DFT results

PET-MAD gives zirconium tin carbide MAX phase in P63/mmc (temperature: 1600) a mean linear thermal expansion coefficient from 300 to 1600 K by molecular dynamics with a universal interatomic potential of 9.4 ppm/°C and an α_max − α_min among the a, b and c axes (300 K to 1600 K, uMLIP-MD) of 2.5 ppm/°C.

PET-OMat, by classical dynamics gives Rh4U3Ge4 in Immm (temperature: 1600) a mean linear thermal expansion coefficient from 300 to 1600 K by molecular dynamics with a universal interatomic potential of 15.9 ppm/°C.

PET-MAD predicts that NiHf5Sb3 in P63/mcm (temperature: 1600) has a mean linear thermal expansion coefficient from 300 to 1600 K by molecular dynamics with a universal interatomic potential of 12.6 ppm/°C and an α_max − α_min among the a, b and c axes (300 K to 1600 K, uMLIP-MD) of 10.1 ppm/°C.